{"formula": "BaBiBSe4", "sg": "P21/m, no. 11", "xc": "r2SCAN+rVV10 shifted to the HSE06 gap", "static refractive index n(0)": 2.97, "electronic contribution to the dielectric constant": 8.85, "589 nm refractive index": 3.51, "long-wavelength birefringence": 0.072, "birefringence Δn at 589 nm": 0.342, "photon energy at which the direct absorption coefficient reaches 1 μm⁻¹ [eV]": 2.20}
{"formula": "TaRuSi", "sg": "Cmcm, no. 63", "case": "at the lattice parameters of TaCoSi", "xc": "r2SCAN meta-GGA", "D(E) averaged from about 0.2 eV below to about 0.2 eV above EF [states/eV per atom]": 0.724, "direction-averaged Drude plasma frequency [eV]": 4.818, "ρ0λ averaged over transport directions [10⁻¹⁶ Ω m²]": 9.255}
{"formula": "MgSbO2F", "sg": "P21/m, no. 11", "case": "under uniaxial strain of +2% in the [001] direction, other dimensions fixed", "xc": "r2SCAN+rVV10", "lowest zone-centre optic mode frequency (negative when imaginary) [cm⁻¹]": 86.40}
{"formula": "Rb2SnBr6", "sg": "I4/m, no. 87", "xc": "B1WC", "calculated band-gap energy [eV]": 2.41}
{"formula": "ScPt4", "sg": "Imma", "xc": "r2SCAN meta-GGA", "plasma frequency [eV]": 4.26, "root-mean-square Fermi velocity [×10⁵ m/s]": 4.23, "ρλ [×10⁻¹⁶ Ω m²]": 12.9, "ωp,min [eV]": 2.98, "maximum Drude plasma frequency [eV]": 5.35, "electrical resistivity times electron mean free path (ρ·λ) for transport along the best axis [×10⁻¹⁶ Ω m²]": 9.40}
{"formula": "ZnInGaO4", "sg": "R3m, no. 160", "case": "point defect F_i, at the allowed chemical potentials that minimize its formation energy", "xc": "r2SCAN with HSE06 band edges", "remark": "further charges may be stable", "formation energy in the 0 charge state with the Fermi level at the valence band maximum [eV]": 3.28, "formation energy in the -1 charge state with the Fermi level at the valence band maximum [eV]": 4.32}
{"formula": "Bi2Cu2O2SeS", "sg": "P4mm, no. 99", "xc": "r2SCAN meta-GGA", "basal-plane hole effective mass [m0]": 0.89, "hole effective mass along c [m0]": 2.6}
{"formula": "Ti8C4N3", "sg": "C2/m", "xc": "r2SCAN meta-GGA", "L* value": 72, "a* (CIELAB colour)": 4, "b* coordinate in CIELAB colour space": 7, "C* value in CIELAB color space": 8}
{"formula": "TiNbSnC", "sg": "P63mc, no. 186", "xc": "r2SCAN meta-GGA", "zz component of the Ti electric-field-gradient tensor in its principal axis system [×10²¹ V/m²]": 2.01, "asymmetry parameter of the electric field gradient at Ti": 0.00, "magnitude of e²qQ/h at the Ti site [MHz]": 12.0, "max. NQR freq. (Ti) [MHz]": 2.58, "zz component of the Nb electric-field-gradient tensor in its principal axis system [×10²¹ V/m²]": 2.49, "asymmetry parameter of the electric field gradient at Nb": 0.00}
{"formula": "AgRhGeS4", "sg": "Imma, no. 74", "xc": "r2SCAN meta-GGA", "pressure coefficient of the band gap dE_g/dP [meV/GPa]": 11.6, "calculated volumetric deformation potential of the energy gap [eV]": -1.12, "calculated change in the smallest direct energy gap per unit volumetric strain [eV]": -1.61, "bulk modulus [GPa]": 95.8}
{"formula": "La2WO4(TeO3)2", "sg": "C2/c", "xc": "r2SCAN meta-GGA", "elastic constant C46 [GPa]": 7.4}
{"formula": "Ba3AlS4Cl", "sg": "Pnma, no. 62", "xc": "r2SCAN+rVV10", "average Bader charge of Ba [e]": 1.52, "average Bader charge of Al [e]": 2.35, "average Bader charge of S [e]": -1.52, "average Bader charge of Cl [e]": -0.84}
{"formula": "HgZn2S3", "sg": "Fdd2", "case": "electrons", "xc": "r2SCAN+SOC", "Seebeck coefficient S at T = 300 K and doping concentration 1e+18 cm⁻³ [uV/K]": -258, "Seebeck coefficient S at T = 300 K and doping concentration 1e+19 cm⁻³ [uV/K]": -98, "Seebeck coefficient S at T = 300 K and doping concentration 1e+20 cm⁻³ [uV/K]": -27}
{"formula": "Rb2MnZr2Se6", "sg": "C2/m, no. 12", "xc": "r2SCAN+rVV10 shifted to the HSE06 gap", "static refractive index n(0)": 2.58, "electronic contribution to the dielectric constant": 6.67, "589 nm refractive index": 3.26, "long-wavelength birefringence": 0.369, "birefringence Δn at 589 nm": 1.157, "photon energy at which the direct absorption coefficient reaches 1 μm⁻¹ [eV]": 1.98}
{"formula": "K2TlBSe3", "sg": "P21/m, no. 11", "xc": "r2SCAN+rVV10", "mean K Bader volume [Å3]": 22.4, "mean Tl Bader volume [Å3]": 34.1, "mean B Bader volume [Å3]": 8.3, "mean Se Bader volume [Å3]": 37.8}
{"formula": "MgIn9Bi2", "sg": "P4/mmm", "xc": "r2SCAN meta-GGA", "electronic density of states at the Fermi level N(EF) [per eV per atom]": 0.44}
{"formula": "Ir2HfGa", "sg": "I4/mmm, no. 139", "xc": "r2SCAN meta-GGA", "asymmetry parameter of the electric field gradient at Hf": 0.00, "zz component of the Ga electric-field-gradient tensor in its principal axis system [×10²¹ V/m²]": 1.15, "asymmetry parameter of the electric field gradient at Ga": 0.00}
{"formula": "Ce3Si2S8I", "sg": "C2/c, no. 15", "measured": "band gap = 2.92 eV (monoclinic)", "xc": "r2SCAN meta-GGA", "calculated band-gap energy [eV]": 0.94}
{"formula": "bixbyite Y2O3", "case": "Si_Y-Ca_Y", "xc": "PBE0", "remark": "the host may rearrange around Ca_Y–Si_Y(+2)", "E(+2/+1) - E_VBM [eV]": 1.06}
{"formula": "Mg4VO5", "sg": "I4/m, no. 87", "xc": "r2SCAN+U", "occupation n_3d per V atom": 3.6, "VBM-referenced center of mass of the occupied V 3d partial DOS [eV]": -1.12, "occupation n_2p per O atom": 5.4, "VBM-referenced center of mass of the occupied O 2p partial DOS [eV]": -4.99}
{"formula": "Fe4CoAl2", "sg": "R-3m", "case": "neutral Al vacancy, Al-rich", "xc": "r2SCAN meta-GGA", "remark": "ends as Co on Al's site beside a vacancy of Co", "formation energy before relaxation [eV]": 3.45, "Δμ_tot [Bohr magnetons]": 2.3}
{"formula": "Fe3Cu", "sg": "Fm-3m, no. 225", "xc": "phonons alone in PBEsol, with the spins held in order, at 300 K", "phonon-limited electrical resistivity at 300 K [uOhm cm]": 9.47, "electronic mean free path ℓ (300 K, phonon scattering only) [nm]": 19.8}
{"formula": "Pd2Pt", "sg": "P-3m1", "case": "(01-12) surface", "xc": "r2SCAN+rVV10", "γ_surf [J m⁻²]": 2.16}
{"formula": "Ag2OF", "sg": "Imma, no. 74", "xc": "r2SCAN meta-GGA", "electronic density of states at the Fermi level N(EF) [per eV per atom]": 0.069}